Computed values

[r2SCAN0] NaBH4 (No. 137) (remark: in the model cell's axes, which needn't be the real crystal's): elastic constant C11 = 44.8 GPa, elastic constant C12 = 7.6 GPa, elastic constant C13 = 12.0 GPa, elastic constant C33 = 49.8 GPa, elastic constant C44 = 9.9 GPa, elastic constant C66 = 8.8 GPa
[PBE+U] corundum-type V2O3 (R-3c) (remark: in the listed cell's axes, as a mean over any domains of the calculated C2/c structure): elastic constant C11 = 312 GPa, elastic constant C12 = 133 GPa, elastic constant C13 = 144 GPa, elastic constant C33 = 309 GPa, elastic constant C44 = 89.6 GPa, elastic constant C66 = 89.2 GPa [measured: C11 265 GPa (high-temperature metallic phase, 298 K), C12 71 GPa (trigonal, single crystal, 293 K, ultrasonic), C13 150 GPa (high-temperature metallic phase, 273 K), C33 332 GPa (trigonal, single crystal, 293 K, ultrasonic), C44 80 GPa (high-temperature metallic phase, 273 K)]
[HSE06 hybrid DFT] HfPdCuSn2 (I-4m2) (remark: doubtful: the cell is unstable against strain in DFT): elastic constant C11 = 111.4 GPa, elastic constant C12 = 127.0 GPa, elastic constant C13 = 100.0 GPa, elastic constant C33 = 163.2 GPa, elastic constant C44 = 36.11 GPa
[rev-vdW-DF2] Re3B (No. 63) (remark: from a calculation that gave no moduli): elastic constant C11 = 598 GPa, elastic constant C12 = 271 GPa, elastic constant C13 = 266 GPa, elastic constant C33 = 561 GPa, elastic constant C44 = -53.1 GPa, elastic constant C66 = 235 GPa